Simulation summary

Compound, Space group, Functional, Electron-phonon coupling strength λ, Electronic MFP λ_e (T = 300 K) [nm]
IrRu3, Cmmm, r²SCAN, 0.631, 6.135